r2SCAN+rVV10 run on film of ZrSi2(010) on AlGaN2(100) [wurtzite (11-20)] finished: shortest distance across = 2.16 Å, interface dipole = -0.57 eV
r2SCAN+rVV10 run on film of ZnGa2O4(100) on Cu2HgSiTe4(001) finished: shortest distance across = 1.89 Å, interface dipole = 1.19 eV
r2SCAN+rVV10 run on film of PdAs2(111) on Sr2Ge(001) finished: shortest distance across = 2.43 Å, interface dipole = 2.13 eV
r2SCAN+rVV10 run on film of Pr(0001) on CaO(100) finished: shortest distance across = 2.57 Å, interface dipole = 2.35 eV
r2SCAN+rVV10 run on film of Cu(111) on Bi2Te3(0001) finished: shortest distance across = 2.70 Å
r2SCAN+rVV10 run on film of bcc W(110) on AlN(11-20) finished: shortest distance across = 2.12 Å, interface dipole = 1.21 eV
r2SCAN+rVV10 run on P42/mnm GeO2(110) on Fd-3m C(110) finished: shortest distance across = 1.38 Å
r2SCAN+rVV10 run on film of MgAl2O4(100) on Mg3NF3(100) finished: shortest distance across = 1.94 Å